Simulation summary

Within DFT-r2SCAN, Ti₃Ni₃GeSi₂ (#189) is found to have a unit cell volume of 119.1 Å³, a number of formula units Z of 1 and a volume per atom of 13.23 Å³.
Li₂NiSn₃O₈ (#166) was studied in r²SCAN+U, where its unit cell volume (hexagonal axes, 42 atoms) equals 496.9 Å³.
Ti₃WSi₈ (#38) was studied in DFT-PBE, where its unit cell volume equals 343.2 Å³ and its number of atoms in the cell equals 24.
Within DFT-r2SCAN, Sc₂Ni₆B (#225) is found to have a unit cell volume (36 atoms) of 423.4 Å³.
Mo₃S₂SeTe₃ (#8) was studied in rVV10, where its unit cell volume (18 atoms) equals 412.7 Å³ and its volume per atom equals 22.93 Å³.
Rb₂ZrClI₃Br₂ (#8) was studied in PBE0, where its unit cell volume equals 735.4 Å³ and its number of atoms in the cell equals 18.
Ir₄Mn₃Al (#229) was studied in DFT-PBEsol, where its unit cell volume (Z = 2) equals 215.3 Å³ and its volume per atom equals 13.46 Å³.
fcc platinum was studied in DFT-PBEsol, where its unit cell volume equals 59.89 Å³, its number of atoms in the cell equals 4 and its volume per atom equals 14.97 Å³.
Al₄P₃As (#38) was studied in GFN1-xTB (tight binding), where its unit cell volume equals 342.7 Å³ and its number of formula units Z equals 2.
Within DFT-r2SCAN, Sc₄Te₄Se (#12) is found to have a unit cell volume (18 atoms) of 476.6 Å³.
Cs₂PbTa₂O₇ (#42) was studied in DFT-r2SCAN, where its unit cell volume equals 789.1 Å³ and its number of formula units Z equals 4.
Within DFT (LDA), zincblende magnesium selenide is found to have a unit cell volume of 203.3 Å³ and a number of formula units Z of 4.
Within DFT-PBEsol, TiNiAl₂ (#123) is found to have a unit cell volume of 55.33 Å³ and a number of atoms in the cell of 4.
Within r²SCAN+rVV10, BaCd2P2 (P-3m1) is found to have a unit cell volume of 126.7 Å³ and a number of atoms in the cell of 5.
AcLuSe₃ (#63) was studied in r²SCAN+rVV10, where its unit cell volume (Z = 4) equals 551.9 Å³ and its volume per atom equals 27.59 Å³.
CSi₇ (#115) was studied in DFT-r2SCAN, where its unit cell volume equals 138.8 Å³ and its number of atoms in the cell equals 8.
KAuTe (P63/mmc) was studied in DFT-r2SCAN, where its unit cell volume (6 atoms) equals 188.2 Å³ and its volume per atom equals 31.37 Å³.
Within DFT-r2SCAN, UCoGa₅ (#123) is found to have a unit cell volume (Z = 1) of 117.0 Å³ and a volume per atom of 16.72 Å³.
Zn₆S₃Se₂Te (#156) was studied in MACE-MPA-0 (machine-learned potential), where its unit cell volume equals 274.6 Å³, its number of formula units Z equals 1 and its volume per atom equals 22.88 Å³.
Within vdW-DF3-opt2, Cs2TlAgBr6 (Fm-3m) is found to have a unit cell volume (Z = 4) of 1360 Å³.
Within MACE-MPA-0 (machine-learned potential), YSc₂N₃ (#164) is found to have a unit cell volume (6 atoms) of 75.75 Å³.
Within DFT-r2SCAN, Sc₃PtO (#221) is found to have a unit cell volume of 80.18 Å³, a number of atoms in the cell of 5 and a volume per atom of 16.04 Å³.
Within r²SCAN+rVV10, CoPtGa₂Te₆ (#6) is found to have a unit cell volume (Z = 2) of 524.6 Å³.
Within r²SCAN+D3(BJ)-ATM, ordered CdGe₀.₅Si₀.₅N₂ (#82) is found to have a unit cell volume (16 atoms) of 196.7 Å³.